DFT results

Sc8CAs3Se3 in R-3m by r2SCAN -> EFG Vzz (C) -0.10 ×10²¹ V/m², asymmetry parameter of the electric field gradient at C 0.00, EFG Vzz (As) -1.82 ×10²¹ V/m², asymmetry parameter of the electric field gradient at As 0.95, absolute value of eQV_zz/h at the arsenic nucleus 13.7 MHz, highest ν_NQR(As) 7.79 MHz
monoclinic AgGaLa2Rh in P21/m by r2SCAN -> EFG Vzz (Rh) -11.6 ×10²¹ V/m², asymmetry parameter of the electric field gradient at Rh 0.87, EFG Vzz (Ag) 8.67 ×10²¹ V/m², asymmetry parameter of the electric field gradient at Ag 0.46, EFG Vzz (Ga) -8.07 ×10²¹ V/m², asymmetry parameter of the electric field gradient at Ga 0.58
AcAgMo2O8 in P-3m1 by r2SCAN -> EFG Vzz (Ag) -0.95 ×10²¹ V/m², asymmetry parameter of the electric field gradient at Ag 0.00, EFG Vzz (Ac) -38.1 ×10²¹ V/m², asymmetry parameter of the electric field gradient at Ac 0.00, EFG Vzz (Mo) 1.34 ×10²¹ V/m², asymmetry parameter of the electric field gradient at Mo 0.00
orthorhombic AgCaPt in Imma by r2SCAN -> EFG Vzz (Ca) -0.57 ×10²¹ V/m², asymmetry parameter of the electric field gradient at Ca 1, absolute value of eQV_zz/h at the calcium nucleus 0.567 MHz, highest ν_NQR(Ca) 0.109 MHz, EFG Vzz (Ag) -14.6 ×10²¹ V/m², asymmetry parameter of the electric field gradient at Ag 0.43
YScO3 in R-3 by r2SCAN -> EFG Vzz (Y) 5.42 ×10²¹ V/m², asymmetry parameter of the electric field gradient at Y 0.00, EFG Vzz (Sc) 1.72 ×10²¹ V/m², asymmetry parameter of the electric field gradient at Sc 0.00, absolute value of eQV_zz/h at the scandium nucleus 9.14 MHz, highest ν_NQR(Sc) 1.96 MHz
tetragonal Ge3La2Rh4Y in P-4m2 by r2SCAN -> EFG Vzz (La) 7.02 ×10²¹ V/m², asymmetry parameter of the electric field gradient at La 0.63, absolute value of eQV_zz/h at the lanthanum nucleus 35.0 MHz, highest ν_NQR(La) 7.18 MHz, EFG Vzz (Y) 8.89 ×10²¹ V/m², asymmetry parameter of the electric field gradient at Y 0.00
V2Pt9Al in P4/mmm by r2SCAN -> EFG Vzz (V) -2.79 ×10²¹ V/m², asymmetry parameter of the electric field gradient at V 0.00, absolute value of eQV_zz/h at the vanadium nucleus 3.51 MHz, highest ν_NQR(V) 0.751 MHz, EFG Vzz (Al) 0.02 ×10²¹ V/m²
monoclinic MnSe4TiZr in Cm by r2SCAN -> EFG Vzz (Mn) -2.36 ×10²¹ V/m², asymmetry parameter of the electric field gradient at Mn 0.39, absolute value of eQV_zz/h at the manganese nucleus 18.8 MHz, highest ν_NQR(Mn) 5.49 MHz, EFG Vzz (Zr) -3.45 ×10²¹ V/m², asymmetry parameter of the electric field gradient at Zr 0.05